First-principles data

## PaO₂Cl [Cmcm, #63]
r2SCAN+rVV10 results
ΔE_hull: 0.0 meV per atom
cohesive energy (E_coh): 6.88 eV/atom
density: 6.35 g/cm³
formation energy with SOC: -3.435 eV/atom

## NaPbB₅O₉ [P2₁/c, #14]
r²SCAN results
ΔE_hull: 0.0 meV per atom
cohesive energy (E_coh): 6.22 eV/atom
density: 4.01 g/cm³
formation energy with SOC: -2.425 eV/atom

## CdTeF₆ [R3̄, #148]
r²SCAN results
ΔE_hull: 107 meV per atom
cohesive energy (E_coh): 3.30 eV/atom
density: 4.51 g/cm³
formation energy with SOC: -2.211 eV/atom

## Sr₃TeSe₂ [Immm, #71]
r2SCAN+rVV10 results
ΔE_hull: 22 meV per atom
cohesive energy (E_coh): 4.54 eV/atom
density: 4.65 g/cm³
formation energy with SOC: -2.246 eV/atom

## Hg7InS6Cl5 [P-1]
r2SCAN+rVV10 results
ΔE_hull: 0.0 meV per atom
cohesive energy (E_coh): 2.35 eV/atom
density: 6.57 g/cm³
formation energy with SOC: -0.622 eV/atom
observed: Hg7InS6Cl5 (triclinic): density = 6.597 g/cm³ (X-ray density)

## FrRb₅F₆ [C2/m, #12]
r²SCAN results
ΔE_hull: 9 meV per atom
density: 4.50 g/cm³
formation energy with SOC: -2.844 eV/atom

## K₃Ce₂TiSe₆ [C2/m, #12]
r2SCAN+rVV10 results
ΔE_hull: 44 meV per atom
cohesive energy (E_coh): 4.50 eV/atom
density: 4.40 g/cm³

## Cs2ZrBr4Cl2 [C2/m]
r2SCAN+rVV10 results
ΔE_hull: 16 meV per atom
cohesive energy (E_coh): 3.86 eV/atom
density: 4.17 g/cm³

## Ba₅Ho₈Mn₄O₂₁ [I4/m, #87]
r2SCAN+U results
remark: 4f levels left out
ΔE_hull: 0.0 meV per atom
density: 7.80 g/cm³
net magnetisation without the 4f contribution: 0.00 μB per formula unit

## RbAuS [Cmcm]
r2SCAN+rVV10 results
ΔE_hull: 0.0 meV per atom
cohesive energy (E_coh): 3.43 eV/atom
density: 6.05 g/cm³
formation energy with SOC: -0.841 eV/atom

## CaMgBr4 [P2/m]
r2SCAN+rVV10 results
ΔE_hull: 19 meV per atom
cohesive energy (E_coh): 3.65 eV/atom
density: 3.61 g/cm³

## LuSF [R3̄m, #166]
r²SCAN results
ΔE_hull: 22 meV per atom
cohesive energy (E_coh): 5.95 eV/atom
density: 6.84 g/cm³
observed: LuSF (hexagonal β, P63/mmc): density = 6.73 g/cm³ (X-ray density)

## Sn(BF₄)F [Cc, #9]
r2SCAN+rVV10 results
ΔE_hull: 0.0 meV per atom
cohesive energy (E_coh): 4.86 eV/atom
density: 3.81 g/cm³
formation energy with SOC: -2.826 eV/atom

## CaNi2Fe(PO4)3 [Imma]
r2SCAN+U results
ΔE_hull: 0.0 meV per atom
density: 3.79 g/cm³

## C₁₀H₈N₂O [P1̄, #2]
r2SCAN+rVV10 results
ΔE_hull: 287 meV per atom
cohesive energy (E_coh): 5.16 eV/atom
density: 1.39 g/cm³

## GaVSe3 [Pnma]
r²SCAN results
ΔE_hull: 18 meV per atom
cohesive energy (E_coh): 3.85 eV/atom
density: 4.90 g/cm³

## β-triniobium octabromide
r2SCAN+rVV10 results
ΔE_hull: 0.0 meV per atom
cohesive energy (E_coh): 4.05 eV/atom
density: 5.38 g/cm³
observed: density = 5.404 g/cm³ (β, X-ray density)

## K2PaF7 [C2/c]
r²SCAN results
ΔE_hull: 0.0 meV per atom
cohesive energy (E_coh): 5.19 eV/atom
density: 4.81 g/cm³
formation energy with SOC: -3.779 eV/atom

## InO₂H [Pnnm, #58]
r²SCAN results
ΔE_hull: 17 meV per atom
cohesive energy (E_coh): 4.16 eV/atom
density: 6.27 g/cm³
observed: InO2H (Pmn21): density = 6.25 g/cm³ (X-ray density)

## Rb₄US₅ [I4, #79]
r2SCAN+rVV10 results
ΔE_hull: 61 meV per atom
cohesive energy (E_coh): 3.91 eV/atom
density: 3.86 g/cm³
formation energy with SOC: -1.457 eV/atom

## C₁₁H₁₄Cl₂N₂Sn [P1̄, #2]
r2SCAN+rVV10 results
ΔE_hull: 163 meV per atom
cohesive energy (E_coh): 4.62 eV/atom
density: 1.86 g/cm³
formation energy with SOC: -0.183 eV/atom

## SrRu₂O₆ [P3̄1m, #162]
r²SCAN results
ΔE_hull: 0.0 meV per atom
cohesive energy (E_coh): 5.16 eV/atom
density: 5.17 g/cm³

## NaMnSb [P4/nmm, #129]
r²SCAN results
ΔE_hull: 0.0 meV per atom
cohesive energy (E_coh): 2.80 eV/atom
density: 4.47 g/cm³
formation energy with SOC: -0.516 eV/atom
observed: density = 4.39 g/cm³ (Cu2Sb type, measured density)

## Bi₂FeTiO₆ [P1, #1]
r2SCAN+U results
ΔE_hull: 39 meV per atom
density: 7.93 g/cm³
formation energy with SOC: -1.878 eV/atom

## lanthanum(III) selenide (La₂Se₃) [Pnma, #62]
r2SCAN+rVV10 results
ΔE_hull: 0.0 meV per atom
cohesive energy (E_coh): 5.67 eV/atom
density: 6.10 g/cm³
observed: La2Se3 (I-43d): cohesive energy = 5.11 eV per atom (heats of formation); La2Se3 (cubic, I-43d): density = 6.15 g/cm³

## C20H20N2NiO10 [P-1]
r2SCAN+rVV10 results
ΔE_hull: 135 meV per atom
cohesive energy (E_coh): 5.09 eV/atom
density: 1.78 g/cm³

## LiBa4Np3O12 [R-3]
r2SCAN+U results
ΔE_hull: 6 meV per atom
density: 7.40 g/cm³

## CHAgO2 [Pccn]
r2SCAN+rVV10 results
ΔE_hull: 232 meV per atom
cohesive energy (E_coh): 4.49 eV/atom
density: 4.46 g/cm³

## CsTiBr₃ [C2/m, #12]
r2SCAN+U+rVV10 results
ΔE_hull: 0.0 meV per atom
density: 4.33 g/cm³

## Gd2W3O12 [Pba2]
r²SCAN results
ΔE_hull: 23 meV per atom
cohesive energy (E_coh): 6.70 eV/atom
density: 5.98 g/cm³
formation energy with SOC: -2.804 eV/atom
observed: Gd2W3O12 (C2/c): density = 7470 kg/m³, formation enthalpy = -4607 kJ/mol (298 K)

## Rb₂CuICl₃ [Aea2, #41]
r2SCAN+rVV10 results
ΔE_hull: 13 meV per atom
cohesive energy (E_coh): 3.12 eV/atom
density: 3.63 g/cm³
formation energy with SOC: -1.523 eV/atom

## NaIn₅Se₈ [P4̄2m, #111]
r2SCAN+rVV10 results
ΔE_hull: 26 meV per atom
cohesive energy (E_coh): 3.32 eV/atom
density: 4.88 g/cm³